We ran r2SCAN on Hg8Ag (I4/mmm) and found that its formation energy from the elements is 0.1 eV atom⁻¹.
When KBeAsO4 (I-4) is calculated with r2SCAN, the formation energy from the elements is -2.1 eV atom⁻¹.
We ran PBEsol on Co3Ru (P-6m2) and found that its formation energy from the elements is 0.1 eV atom⁻¹.
When fluorite-type PtSn2 (Fm-3m) is calculated with r2SCAN, the formation energy from the elements is -0.4 eV atom⁻¹.
We ran r²SCAN+U on KTiF4 (Pnma) and found that its formation energy from the elements is -3.5 eV atom⁻¹.
We ran r2SCAN on magnesium metasilicate (C2/m) and found that its formation energy from the elements is -2.8 eV atom⁻¹. Measurements on MgSiO3 (enstatite, Pbca) find a formation enthalpy of -1550 kJ/mol (298 K).
We ran r2SCAN on Li2ZnSiO4 (Pmn21) and found that its formation energy from the elements is -2.5 eV atom⁻¹.
We ran HSEsol on Pt35SnS36 (Pmm2) and found that its formation energy from the elements is -0.6 eV atom⁻¹.
We ran r2SCAN on Y3Ni3Ge (C2/m) and found that its formation energy from the elements is -0.5 eV atom⁻¹.
When K2NdErSe4 (P2/m) is calculated with r²SCAN+rVV10, the formation energy from the elements is -2.0 eV atom⁻¹.
When NdNi2Sb2 (I4/mmm) is calculated with r2SCAN, the formation energy from the elements is -0.6 eV atom⁻¹.
We ran r2SCAN on ZrCu5Zn7 (Imm2) and found that its formation energy from the elements is -0.2 eV atom⁻¹.
When HfPd5Sn (P4/mmm) is calculated with r2SCAN, the formation energy from the elements is -0.7 eV atom⁻¹.
We ran SCAN on KCu4AsS4 (P2_1) and found that its formation energy from the elements is -0.5 eV atom⁻¹.
We ran r²SCAN+rVV10 on Tl2CuHgBr6 (C2/m) and found that its formation energy from the elements is -0.7 eV atom⁻¹.
When Sc5NiPd4 (P4/mmm) is calculated with r2SCAN, the formation energy from the elements is -0.8 eV atom⁻¹.